Calculated properties

[HSE06] rhombohedral KTlPb2Br6 (space group R3, No. 146): cell volume V (hexagonal axes, Z = 3) = 1177 Å³
[LDA] orthorhombic ordered In0.5Ga0.5Sb (space group C222, No. 21): cell volume V (8 atoms) = 195.7 Å³
[r2SCAN+D4] cubic Ge2H2O3 (space group Fd-3m, No. 227): cell volume V (Z = 16) = 1345 Å³
[r2SCAN+rVV10] monoclinic Cs4ZnSe4 (space group P21/m, No. 11): cell volume V (Z = 2) = 711.5 Å³
[r2SCAN+U+rVV10] orthorhombic MoBr2F2 (space group Cmce, No. 64): cell volume V (Z = 4) = 465.4 Å³
[r2SCAN] monoclinic Pd2Au5In4 (space group P2/m, No. 10): cell volume V (Z = 1) = 206.1 Å³, volume per atom = 18.74 Å³
[r2SCAN+rVV10] rhombohedral Sc4PdNi2Cu (space group R-3m, No. 166): cell volume V (hexagonal axes) = 391.9 Å³, number of atoms in the cell = 24, volume per atom = 16.33 Å³
[WC] body-centered tetragonal In: cell volume V (2 atoms) = 50.43 Å³, volume per atom = 25.22 Å³